Within r²SCAN, monoclinic GeLiO5Ta (space group #14) is found to have an average Bader volume per Li atom of 3.3 Å^3, an average Bader volume per Ge atom of 7.9 Å^3, an average Bader volume per Ta atom of 8.9 Å^3 and an average Bader volume per O atom of 16.0 Å^3. Within PBEsol, orthorhombic MgSc2Zr (space group #47) is found to have a longitudinal sound velocity v_l (polycrystalline) of 5.047 km s⁻¹, a speed of sound (shear waves, polycrystal) of 2.720 km s⁻¹ and a θ_D from the mean sound velocity of 318.9 K. Within r2SCAN+rVV10, the rhombohedral MgSe2Zn (10-14) surface (space group #160) (top layer a half-occupied layer of MgZn, then 2 Se, from the bulk band edges) is found to have a conduction band minimum below the vacuum level of 3.77 eV. Within r2SCAN+rVV10, suredaite (PbS3Sn) is found to have an RMS atomic displacement (Pb, a axis, 298 K) of 0.126 Å, a √⟨u_b²⟩ of Pb at 298 K of 0.109 Å, an rms thermal displacement of Pb atoms parallel to c at 298 K of 0.144 Å, an RMS atomic displacement (Sn, a axis, 298 K) of 0.104 Å, a √⟨u_b²⟩ of Sn at 298 K of 0.086 Å and an rms thermal displacement of Sn atoms parallel to c at 298 K of 0.103 Å. CaMnTi2O6 (space group P42mc) was studied in r2SCAN+U, where its phonon cut-off frequency ν_max equals 791 cm^-1, its average phonon frequency equals 351 cm^-1, its equivalent Debye temperature for the first phonon frequency moment equals 672 K, its max. phononic bandgap width equals 114 cm^-1, its vibrational zero-point energy equals 65.2 meV/atom and its specific heat at constant volume at 298 K equals 0.675 J g⁻¹ K⁻¹. Within the RPA on formation and cohesion (on r2SCAN's orbitals), rhombohedral AuPd (space group #166) is found to have a cohesive energy E_coh from ACFDT-RPA of 3.50 eV atom⁻¹ and a RPA-calculated E_form of -0.07 eV atom⁻¹. Within r2SCAN+U, monoclinic Li2O13V6 (space group #12) is found to have a density of 3.75 g/cm³. WSi2N4 on TiNBr was studied in HSE06 with r2SCAN's spin-orbit shift (remark: unreliable, as it has next to no gap), where its computed bandgap of TiNBr equals 1.597 eV and its computed bandgap of WSi2N4 equals 2.730 eV. TiFeCuAl (space group F-43m) was studied in r²SCAN, where its magnetic moment per atom equals 0.00 Bohr magnetons per atom. Within r2SCAN+rVV10, monoclinic ClI2OTa (space group #12) is found to have a magnetic moment per atom of 0.00 Bohr magnetons per atom. Within r2SCAN+rVV10, trigonal GaS15Se3TaW8 (space group #156) is found to have a formation enthalpy of -0.84 eV atom⁻¹. Within r²SCAN, tetragonal AlLaSc2 (space group #123) is found to have a ⟨q_Bader⟩(La) of -0.18 e, a ⟨q_Bader⟩(Sc) of 0.98 e and a ⟨q_Bader⟩(Al) of -1.78 e.